Computed values

formula	symmetry	functional	remark	result
non-crystalline In0.49Sn0.39Si0.12O1.755	-	r2SCAN+rVV10	a learned potential made the glass	dens. 6.24 g cm⁻³
Sr2MgTcO6	Fm-3m	r²SCAN	-	T_C 304 K; magnetic transition temperature (MFA) 395 K; θ_CW 395 K; spin-wave bandwidth 284 meV